Computed values

cubic CsPbCl3 (space group Pm-3m); r2SCAN + SOC; σ/τ (undoped, 600 K) 5.2e-05 ×10¹⁸ per Ω m s; σ/τ (undoped, 900 K) 0.0030 ×10¹⁸ per Ω m s
K2NiAs2 (space group #63); r2SCAN + SOC (remark: The undoped crystal's own electrons and holes change the coefficient by 10 μV/K or more up to 10¹⁸ per cm³ at 300 K, up to 10²⁰ at 600 K and up to 10²⁰ at 900 K, and the second set's often at heavier doping and lower temperature too. Those values, of which some even have their sign reversed, hang on the gap, and on giving electrons and holes the same relaxation time. r2SCAN usually makes a gap too narrow. HSE06 gives these bands a gap of 1.41 eV); σ/τ (undoped, 300 K) 0.017 ×10¹⁸ per Ω m s; σ/τ (undoped, 600 K) 0.91 ×10¹⁸ per Ω m s; σ/τ (undoped, 900 K) 3.8 ×10¹⁸ per Ω m s
Ni3Ga7 (space group Im-3m); r2SCAN + SOC (remark: The undoped crystal's own electrons and holes change the coefficient by 10 μV/K or more up to 10²¹ per cm³ at 300 K, up to 10²¹ at 600 K and up to 10²¹ at 900 K, and the second set's often at heavier doping and lower temperature too. Those values, of which some even have their sign reversed, hang on the overlap, and on giving electrons and holes the same relaxation time. HSE06 gives these bands no gap); σ/τ (undoped, 300 K) 480 ×10¹⁸ per Ω m s; σ/τ (undoped, 600 K) 480 ×10¹⁸ per Ω m s; σ/τ (undoped, 900 K) 480 ×10¹⁸ per Ω m s
Y4SnTe4 (space group #12); r2SCAN + SOC (remark: The undoped crystal's own electrons and holes change the coefficient by 10 μV/K or more up to 10²⁰ per cm³ at 300 K, up to 10²⁰ at 600 K and up to 10²⁰ at 900 K, and the second set's often at heavier doping and lower temperature too. Those values, of which some even have their sign reversed, hang on the overlap, and on giving electrons and holes the same relaxation time. r2SCAN can close a real gap. HSE06 gives these bands no gap); σ/τ (undoped, 300 K) 20 ×10¹⁸ per Ω m s; σ/τ (undoped, 600 K) 23 ×10¹⁸ per Ω m s; σ/τ (undoped, 900 K) 26 ×10¹⁸ per Ω m s
HfNi3 (space group R-3m); r2SCAN + SOC (remark: The undoped crystal's own electrons and holes change the coefficient by 10 μV/K or more up to 10²¹ per cm³ at 300 K, up to 10²¹ at 600 K and up to 10²¹ at 900 K, and the second set's often at heavier doping and lower temperature too. Those values, of which some even have their sign reversed, hang on the overlap, and on giving electrons and holes the same relaxation time. HSE06 gives these bands no gap); σ/τ (undoped, 300 K) 89 ×10¹⁸ per Ω m s; σ/τ (undoped, 600 K) 90 ×10¹⁸ per Ω m s; σ/τ (undoped, 900 K) 94 ×10¹⁸ per Ω m s
HgCrO4 (space group Cmcm); r2SCAN + SOC; σ/τ (undoped, 900 K) 0.00022 ×10¹⁸ per Ω m s
In2GeSe (space group #122); HSE06 + SOC; σ_a/τ (undoped, 300 K) 0.00033 ×10¹⁸ per Ω m s; σ_a/τ (undoped, 600 K) 0.068 ×10¹⁸ per Ω m s; σ_a/τ (undoped, 900 K) 0.47 ×10¹⁸ per Ω m s; undoped electrical conductivity over relaxation time along the c axis at 300 K 0.00033 ×10¹⁸ per Ω m s; undoped electrical conductivity over relaxation time along the c axis at 600 K 0.067 ×10¹⁸ per Ω m s; undoped electrical conductivity over relaxation time along the c axis at 900 K 0.46 ×10¹⁸ per Ω m s
K3Cu3As2 (space group #166); r2SCAN + SOC (remark: The undoped crystal's own electrons and holes change the coefficient by 10 μV/K or more up to 10¹⁸ per cm³ at 900 K, and the second set's often at heavier doping and lower temperature too. Those values hang on the gap, and on giving electrons and holes the same relaxation time. r2SCAN usually makes a gap too narrow. HSE06 gives these bands a gap of 2.04 eV); σ/τ (undoped, 900 K) 0.0028 ×10¹⁸ per Ω m s
NbOI3 (space group C2); r2SCAN + SOC (remark: The undoped crystal's own electrons and holes change the coefficient by 10 μV/K or more up to 10¹⁹ per cm³ at 900 K, and the second set's often at heavier doping and lower temperature too. Those values hang on the gap, and on giving electrons and holes the same relaxation time. r2SCAN usually makes a gap too narrow. HSE06 gives these bands a gap of 1.42 eV); σ/τ (undoped, 600 K) 0.0020 ×10¹⁸ per Ω m s; σ/τ (undoped, 900 K) 0.058 ×10¹⁸ per Ω m s
Cu2CdGeSe2S2 (space group C2); r2SCAN + SOC (remark: The undoped crystal's own electrons and holes change the coefficient by 10 μV/K or more up to 10¹⁸ per cm³ at 600 K and up to 10¹⁹ at 900 K, and the second set's often at heavier doping and lower temperature too. Those values, of which some even have their sign reversed, hang on the gap, and on giving electrons and holes the same relaxation time. r2SCAN usually makes a gap too narrow. HSE06 gives these bands a gap of 1.18 eV); σ/τ (undoped, 300 K) 0.00034 ×10¹⁸ per Ω m s; σ/τ (undoped, 600 K) 0.071 ×10¹⁸ per Ω m s; σ/τ (undoped, 900 K) 0.51 ×10¹⁸ per Ω m s
Ag2BeSiTe4 (space group #82); HSE06 + SOC; σ/τ (undoped, 900 K) 0.00040 ×10¹⁸ per Ω m s
ordered CdTe0.75S0.25 (space group #25); HSE06 + SOC; σ_a/τ (undoped, 600 K) 4.8e-05 ×10¹⁸ per Ω m s; σ_a/τ (undoped, 900 K) 0.0038 ×10¹⁸ per Ω m s; σ_b/τ (undoped, 600 K) 3.3e-05 ×10¹⁸ per Ω m s; σ_b/τ (undoped, 900 K) 0.0027 ×10¹⁸ per Ω m s; undoped electrical conductivity over relaxation time along the c axis at 600 K 3.8e-05 ×10¹⁸ per Ω m s; undoped electrical conductivity over relaxation time along the c axis at 900 K 0.0031 ×10¹⁸ per Ω m s
Sc2Ir5SiB2 (space group #127); r2SCAN + SOC (remark: The undoped crystal's own electrons and holes change the coefficient by 10 μV/K or more up to 10²¹ per cm³ at 300 K, up to 10²¹ at 600 K and up to 10²¹ at 900 K, and the second set's often at heavier doping and lower temperature too. Those values, of which some even have their sign reversed, hang on the overlap, and on giving electrons and holes the same relaxation time. r2SCAN can close a real gap. HSE06 gives these bands no gap); σ/τ (undoped, 300 K) 200 ×10¹⁸ per Ω m s; σ/τ (undoped, 600 K) 190 ×10¹⁸ per Ω m s; σ/τ (undoped, 900 K) 190 ×10¹⁸ per Ω m s
TaNiP (space group #62); r2SCAN + SOC (remark: The undoped crystal's own electrons and holes change the coefficient by 10 μV/K or more up to 10²¹ per cm³ at 300 K, up to 10²¹ at 600 K and up to 10²¹ at 900 K, and the second set's often at heavier doping and lower temperature too. Those values hang on the overlap, and on giving electrons and holes the same relaxation time. r2SCAN can close a real gap. HSE06 gives these bands no gap); undoped electrical conductivity over relaxation time along the c axis at 300 K 59 ×10¹⁸ per Ω m s; undoped electrical conductivity over relaxation time along the c axis at 600 K 75 ×10¹⁸ per Ω m s; undoped electrical conductivity over relaxation time along the c axis at 900 K 95 ×10¹⁸ per Ω m s
Ba2InSbSe5 (space group #36); r2SCAN + SOC (remark: The undoped crystal's own electrons and holes change the coefficient by 10 μV/K or more up to 10¹⁸ per cm³ at 900 K, and the second set's often at heavier doping and lower temperature too. Those values hang on the gap, and on giving electrons and holes the same relaxation time. r2SCAN usually makes a gap too narrow. HSE06 gives these bands a gap of 1.45 eV); σ/τ (undoped, 600 K) 9.4e-05 ×10¹⁸ per Ω m s; σ/τ (undoped, 900 K) 0.0067 ×10¹⁸ per Ω m s
BaYCuTe3 (space group #63); HSE06 + SOC; σ/τ (undoped, 600 K) 0.00048 ×10¹⁸ per Ω m s; σ/τ (undoped, 900 K) 0.016 ×10¹⁸ per Ω m s